First-principles data

crystal  space group  system  theory  remark  result
chromium tetraphosphide (CrP4)  C2/c  -  DFT (r2SCAN)  -  50 K vibrational entropy 2.5 J/(mol K); 100 K vibrational entropy 16.0 J/(mol K); 200 K vibrational entropy 56.0 J/(mol K); 298 K vibrational entropy 93.0 J/(mol K); 600 K vibrational entropy 170.5 J/(mol K); 1000 K vibrational entropy 232.0 J/(mol K)
LaRh2Bi2  P4/nmm  -  DFT (r2SCAN)  -  energy above the hull (EAH) 26 meV atom⁻¹; atomization energy per atom 4.46 eV atom⁻¹; total density of states (TDOS) at E_F 0.58 per eV per atom; γ_band 6.80 mJ/(mol K²); density 10.72 g cm⁻³; E_form (SOC) -0.534 eV atom⁻¹
Fe2Pt3Cu2  Cmmm  -  DFT (r2SCAN)  -  energy above the hull (EAH) 90 meV atom⁻¹; atomization energy per atom 5.08 eV atom⁻¹; total density of states (TDOS) at E_F 0.55 per eV per atom; γ_band 9.03 mJ/(mol K²); density 14.47 g cm⁻³; E_form (SOC) -0.183 eV atom⁻¹
Li3Cr2US6  C2/m  -  DFT (r2SCAN)  -  energy above the hull (EAH) 31 meV atom⁻¹; atomization energy per atom 4.34 eV atom⁻¹; total density of states (TDOS) at E_F 0.07 per eV per atom; γ_band 1.9 mJ/(mol K²); density 4.35 g cm⁻³; E_form (SOC) -1.427 eV atom⁻¹
CrNb2O6  P4_2/mnm  -  r²SCAN+U  -  C_V at 50 K 17.1 J/(mol K); C_V at 100 K 58.5 J/(mol K); C_V at 200 K 131.4 J/(mol K); C_V at 298 K 170.1 J/(mol K); C_V at 600 K 207.9 J/(mol K); C_V at 1000 K 217.8 J/(mol K)
(110)-oriented Ta2MoCo surface  P4/mmm  t_film = 4.5 Å  PBEsol+DMFT  -  Sommerfeld coefficient γ 10.156 mJ/(mol K²)
CoPt2  I4/mmm  -  DFT (r2SCAN)  -  energy above the hull (EAH) 0.0 meV atom⁻¹; atomization energy per atom 5.52 eV atom⁻¹; total density of states (TDOS) at E_F 0.63 per eV per atom; γ_band 4.47 mJ/(mol K²); density 17.73 g cm⁻³; E_form (SOC) -0.134 eV atom⁻¹
nickel stannate (NiSnO3)  R-3  -  r²SCAN+U  -  C_V at 50 K 10.5 J/(mol K); C_V at 100 K 35.0 J/(mol K); C_V at 200 K 74.0 J/(mol K); C_V at 298 K 95.0 J/(mol K); C_V at 600 K 116.0 J/(mol K); C_V at 1000 K 121.5 J/(mol K)
Au-doped CuGa2 (Au on 1/7 Cu sites)  -  -  DFT (r2SCAN)  -  relative volume of formation -7.55 %; heat of formation -0.0783 eV/atom; ΔE vs. competing phases 0.021 eV/atom
co-substituted Cu9Al4 (Ag on 18/36 Cu sites, Zn on 5/16 Al sites)  -  -  DFT (r2SCAN)  -  relative volume of formation -1.98 %; heat of formation -0.0853 eV/atom; ΔE vs. competing phases 0.051 eV/atom
co-substituted Cu9Al4 (Ag on 18/36 Cu sites, Sb on 5/16 Al sites)  -  -  DFT (r2SCAN)  it fails the test of stability  relative volume of formation -4.68 %; heat of formation -0.0195 eV/atom; ΔE vs. competing phases 0.12 eV/atom
TaTiCo6  Pmm2  -  PBEsol+DMFT  -  Sommerfeld coefficient γ 65.752 mJ/(mol K²)
CaMgZnGa2  I-4m2  -  DFT (r2SCAN)  -  energy above the hull (EAH) 31 meV atom⁻¹; atomization energy per atom 2.57 eV atom⁻¹; total density of states (TDOS) at E_F 0.43 per eV per atom; γ_band 5.10 mJ/(mol K²); density 4.37 g cm⁻³
AlSi  Pmma  -  PET-MAD, harmonic, on a structure that the potential relaxed and DFT didn't  -  MLIP ratio of the top to the bottom of the first phonon gap (1 if gapless) 1; zero-point vibrational energy (ZPVE) from a machine-learning interatomic potential 50.4 meV atom⁻¹; MLIP vibrational entropy S_vib at 298 K 45.8 J/(mol K)
Ag2HfGeO5  Pnma  -  PET-MAD, harmonic, at constant volume, on a structure that the potential relaxed and DFT didn't  -  harmonic heat capacity at 298 K by a learned potential 173.7 J/(mol K)
Ir2CuGa2  P4/mbm  -  DFT (r2SCAN)  -  energy above the hull (EAH) 109 meV atom⁻¹; atomization energy per atom 5.02 eV atom⁻¹; total density of states (TDOS) at E_F 0.29 per eV per atom; γ_band 3.45 mJ/(mol K²); density 13.42 g cm⁻³; E_form (SOC) -0.233 eV atom⁻¹